Simulation summary

Q: What does LDA give for Ti3AuN (Pm-3m) (+3% biaxial strain in the (001) plane)?
A: The total magnetic moment per atom is 0.00 μB/atom.

Task: estimate the LDA+U result for copper(II) metasilicate (Pmma, #51) (uniaxial strain ε = +3% along [010]) (remark: not the ground state).
Answer: total magnetic moment per atom 0.20 μB/atom

Task: estimate the r²SCAN result for sigma-Ta11Al4.
Answer: total magnetic moment per atom 0.00 μB/atom

Task: estimate the LDA result for FeCo2GaC (P4/mmm, #123).
Answer: total magnetic moment per atom 0.16 μB/atom

Q: What does HSE06 give for NiScRhO5 (P21/c, #14)?
A: The total magnetic moment per atom is 0.00 μB/atom.

Task: estimate the r²SCAN result for La2Ni9Ge (Cmmm, #65).
Answer: total magnetic moment per atom 0.13 μB/atom

Task: estimate the r²SCAN result for Cr2Rh2C (R-3m, #166).
Answer: total magnetic moment per atom 0.00 μB/atom

Task: estimate the r²SCAN+U result for NaMoSiO5 (C2/c, #15).
Answer: total magnetic moment per atom 0.12 μB/atom